First-principles data

formula & symmetry & functional & result \\
\hline
ZrAuGaSn & Pmmm & DFT (r2SCAN) & interband ε2 (0.5 eV) 58; interband ε2 (0.75 eV) 31; interband ε2 (1 eV) 24; interband ε2 (1.25 eV) 23; interband ε2 (1.5 eV) 22; interband ε2 (2 eV) 23 \\
ScTiCu₄Sn₂ & P4/mmm & DFT (r2SCAN) & log moment slope with log volume 5.67; hydrostatic bulk modulus 116 GPa \\